Computed values

| Compound | Space group | System | Method | Intragranular κ_lat along the a axis (grain size 100 nm) [W/mK] | b-axis lattice thermal conductivity of a single 100 nm grain [W/mK] | Grain-interior phonon thermal conductivity parallel to c at 100 nm grain size [W/mK] |
|---|---|---|---|---|---|---|
| Ca2MoN3 | P-1 | at 300 K | r2SCAN | 2.3 | 3.0 | 2.8 |